At the GGA-PBEsol level, dolomite-type BaB₂SnO₆ ((0001) plane strained biaxially by -1.5%) shows an energy relative to the unstrained cell of 3.339 meV/atom and a mean in-plane stress, positive in tension of -2.748 GPa. According to r²SCAN, Ba₂ZnRuO₆ [#225] has a magnetic moment of 0.20 μB/atom. According to r²SCAN, a neutral Al-on-Zn antisite in Ca5Zn2Al [Fmmm] (32-atom cell) has a largest shift of a host atom of 0.043 Å. At the r²SCAN+rVV10 shifted to the HSE06 gap level, TlRuO₄Cl [#12] shows a refractive index at 589 nm (along b) of 2.18, a refractive index at 589 nm (at 47° from a) of 2.37 and a refractive index at 589 nm (at 35° from c) of 5.02. At the r²SCAN level, Cs3TaNb2O6F6 [Pc] shows an electronic permittivity of 3.34, a lowest optical vibration at Γ of 31 cm⁻¹, a highest vibration at Γ, with the longitudinal shift of 940 cm⁻¹ and a mean frequency of the polar vibrations of 44 cm⁻¹. According to HSE, BiSbSe4 [Cm] has a calculated least direct gap of 1.26 eV. At the HSE level, K2PdNiH6 [P-3m1] shows a bulk modulus of 28 GPa. At the HSE level, La on Hf's site next to S on O's site in monoclinic HfO2 [P21/c] (remark: La_Hf–S_O(+5) may not be converged; the host may rearrange around La_Hf–S_O(+3); the host may rearrange around La_Hf–S_O(+5); a level of La_Hf–S_O may be missing) shows a transition level above valence band (+5/+3) of 1.15 eV and a transition level below conduction band (+5/+3) of 4.54 eV. At the r²SCAN level, Cr₂RhN [#187] shows a shear modulus of 126 GPa, a Young's modulus of 314 GPa, a Poisson ratio of 0.25, a density of 8.20 g/cm³, a hydrostatic bulk modulus of 206 GPa and a universal anisotropy index of 0.16. At the r²SCAN level, Cr₄Mn₃ [#139] shows a mean Bader charge (Cr) of 0.05 e and a mean Bader charge (Mn) of -0.06 e. According to r²SCAN, CeAl₄ [#139] has a density of 4.00 g/cm³. As measured, it has a density of 4.253 g/cm³ (tetragonal, X-ray density). According to r²SCAN, Sr6YSc(BO3)6 [R-3] (at 300 K) has a cubic forces at classical thermal displacements percent of harmonic of 14, a four phonon percent of heat carrying phonons scattering of 15 and a tunnelling percent of conductivity of 26. At the r²SCAN+U+rVV10 level, RbLiFeBr₄ [#82] shows an other spins edge below the valence band top of 0.28 eV and an other spins edge above the conduction band bottom of 1.09 eV. According to GGA-PBEsol, Ta₂V₃Sn [#194] has an elastic constant C33 of 333.2 GPa, an elastic constant C44 of 53.69 GPa and a Poisson's ratio (Hill average) of 0.369. At the r²SCAN level, Nb₂C [#164] ((101̄0) plane strained biaxially by +0.75%) shows a density of states within about 0.2 eV of the Fermi level of 0.327 states/eV per atom, a mean Fermi velocity of 3.372 10⁵ m/s, an energy relative to the unstrained cell of 2.126 meV/atom and a mean in-plane stress, positive in tension of 3.148 GPa. According to r²SCAN+rVV10, Sr₃Al₂Bi₄(101̄) surface [#15] (outermost layer AlBi, subsurface Sr, from the bulk band edges) has a surface electron affinity of 3.12 eV.